Calculated properties

Calculations on SrRu2B2 (Fddd, no. 70) with DFT-r2SCAN yield a formation energy of -0.35 eV/atom. Calculations on Au2AgSn (P-6m2, no. 187) with DFT-r2SCAN yield a formation energy of 0.00 eV/atom.